Computed values

Tl3IrCl6 [P21/c] by r²SCAN+rVV10 → splitting between the lowest and next conduction bands at the conduction band minimum 0.18 eV, minimum splitting between the top two valence bands near the VBM 0.00 eV, smallest principal effective mass of holes 1.34 m0, m$_{h}$* along the heaviest direction 4.26 m0, depth of the highest opposite-spin valence state below the valence band maximum 0.00 eV, energy separation between the highest and second-highest valence bands at the VBM k-point 0.13 eV